1. Pd2Fe5Mn (I4/mmm): LAK density of states N(E) averaged over approximately EF ± 0.2 eV 0.689 states/eV per atom, DOS spin polarization near EF -65.32 %, largest local magnetic moment (spin contribution) 3.747 Bohr magnetons
2. Cu3PtLa2 (Fmmm): r2SCAN meta-GGA shear modulus G 14.0 GPa, elastic modulus 39.7 GPa, Poisson's ratio ν 0.42, density ρ 8.71 g/cm3, bulk modulus of elasticity 80.8 GPa, universal anisotropic index 1.6
3. CuIrRh6 (P4/mmm): r2SCAN meta-GGA EFG Vzz (Cu) 1.61 ×10²¹ V/m², EFG asymmetry parameter η at the Cu site 0.00, Cu quadrupolar coupling constant CQ (absolute value) 8.56 MHz, highest Cu NQR frequency 4.28 MHz
4. Li2O2 (C2/m), N_{O}, at the chemical potentials of the host's decomposition phases: r²SCAN with HSE06 band edges formation energy with the Fermi level at midgap 3.63 eV
5. cubic calcium selenide (100) on tetragonal KGa3(112): r²SCAN+rVV10 interfacial work of separation 0.487 J/m², minimum interfacial distance 2.68 Å, interface dipole -0.127 eV
6. BiSc2LiO6 (R3), R3 ordering, 12% unlike pairs: DFT-LDA (remark: doubtful: it includes the strain energy of another functional's geometry) configurational energy relative to the ordered R3 structure containing 100% unlike pairs 60.74 meV atom⁻¹
7. Al5AgPo8 (C2): r²SCAN+rVV10 enthalpy of formation -0.23 eV per atom
8. In2Au5Pd5 (C2/m): r2SCAN meta-GGA ωp 5.67 eV, r.m.s. Fermi speed 7.77 ×10⁵ m/s, ρ0 × λ 13.2 ×10⁻¹⁶ Ω m², smallest intraband plasma frequency 4.83 eV, highest plasma frequency ωp in any direction 6.29 eV, ρλ product along the best axis 11.1 ×10⁻¹⁶ Ω m²
9. ZrY2GeSe6 (Cm): r²SCAN+rVV10 cell volume per atom 26.6 A^3/atom
10. Ir2Ca3B (C2/c), (100) surface plane, 4.5 Å thick: MACE-MPA-0 (machine-learned potential) surface energy per unit area 0.74 J/m²
11. RuV2 (Cmcm): r2SCAN meta-GGA DOS at the Fermi level 0.57 per eV per atom
12. PuLa2Cs3Te6 (C2/m): r²SCAN+rVV10 nearest-neighbour bond length d(Pu–Te) 3.17 Å, nearest-neighbour bond length d(La–Te) 3.24 Å, nearest-neighbour bond length d(Cs–Te) 3.80 Å
13. GaNi2SeS2 (P1): r2SCAN meta-GGA ratio of bulk to shear moduli (K/G) 2.45, longitudinal elastic wave velocity (vl) 4.78 km s⁻¹, transverse speed of sound 2.45 km s⁻¹, mean sound speed 2.75 km s⁻¹, Debye temperature 308 K, κL,min 0.77 W m-1 K-1
14. ordered ZnTe0.8Se0.2 (P3m1): r²SCAN+rVV10 C11 89.8 GPa, C12 40.4 GPa, C13 29.7 GPa, C33 109 GPa, C44 20.7 GPa, C14 0.3 GPa
15. Ti3O4 (I4/mmm): r2SCAN meta-GGA shear modulus G 121 GPa, elastic modulus 310 GPa
16. MnFe (Imma): r2SCAN meta-GGA C11 251 GPa, C12 22.1 GPa, C13 111 GPa, C22 241 GPa, C23 79.9 GPa, C33 134 GPa
17. Ni3Nb2S8 (Pbam): r2SCAN meta-GGA enthalpy of formation -0.86 eV per atom
18. SrF4 (C2/m): r2SCAN meta-GGA ratio of bulk to shear moduli (K/G) 1.58, longitudinal elastic wave velocity (vl) 4.13 km s⁻¹, transverse speed of sound 2.42 km s⁻¹, mean sound speed 2.68 km s⁻¹, Debye temperature 334 K, κL,min 0.87 W m-1 K-1
19. kyanite-type Al2GeO5: r2SCAN meta-GGA electron effective mass at 18° from the normal to the ac plane 0.43 m_e, me* at 18° from c 0.44 m_e, electron effective mass at 8° from the a axis 0.44 m_e
20. In2Ti4C (I41/amd): r2SCAN meta-GGA site magnetic moment (max.) 0.34 Bohr magnetons, saturation magnetisation μ_0M_s 0.15 T, abs(P(EF)) 34 %, lowest energy among non-FM spin configurations, referenced to FM 7 meV per magnetic atom
21. Fe2Sr3O4Br2 (I4/mmm): PBEsol+DMFT long-time d-shell moment in the paramagnet (maximum over sites) 3.815 Bohr magnetons, highest instantaneous on-site magnetic moment of the d electrons 3.853 Bohr magnetons
22. Si-I, Zn_{Si}-Fe_{i} associate: HSE06 hybrid DFT complex binding energy (energy cost of separating the pair) for Fermi level at the valence band maximum 1.13 eV, complex binding energy (energy cost of separating the pair) for Fermi level in the middle of the gap 1.44 eV, complex binding energy (energy cost of separating the pair) for Fermi level at the conduction band minimum 0.88 eV, complex binding energy (energy cost of separating the pair) for neutral pair from neutral constituents 1.86 eV
23. AuBiO2 (P2/c): r2SCAN meta-GGA density ρ 9.47 g/cm3, atomization energy per atom 3.61 eV per atom
24. LaTlF4 (P4/mmm): r2SCAN meta-GGA enthalpy of formation -3.63 eV per atom
25. Na3MoO4F (Pnma): r2SCAN meta-GGA C11 47.4 GPa, C12 20.2 GPa, C13 24.8 GPa, C22 80.5 GPa, C23 31.1 GPa, C33 85.2 GPa
26. Pd2BaSb2 (I4/mmm): r²SCAN+rVV10 density of states at the Fermi energy including spin-orbit interaction 0.39 per eV per atom
27. 1H-AlCaSi: r2SCAN meta-GGA average QTAIM atomic volume of Ca 14.8 Å³, average QTAIM atomic volume of Al 14.1 Å³, average QTAIM atomic volume of Si 38.0 Å³
28. PbSb2O6-type CaSb2O6 (P-31m), F on O's site, in the growth that favours it most: r²SCAN with HSE06 band edges (remark: further charges may be stable) charge-state +1 formation energy (EF at the VB maximum) -2.17 eV, charge-state -1 formation energy (EF at the VB maximum) 6.36 eV
29. C11H16N2O3 (P-1): r²SCAN+rVV10 energy above the hull (EAH) 216 meV atom⁻¹, atomization energy per atom 4.60 eV per atom, density ρ 1.45 g/cm3
30. CuRhNd (Pnma), (112) surface plane: r2SCAN meta-GGA vacuum work function 3.33 eV
31. Cc BiScO3(010) on F-43m InP(110): r²SCAN+rVV10 with HSE06 band edges valence-band offset (BiScO3 minus InP) -2.11 eV, conduction-band offset (BiScO3 minus InP) 0.0922 eV
32. TcMo2W (Fm-3m), (211) surface plane: r2SCAN meta-GGA surface energy per unit area 3.07 J/m²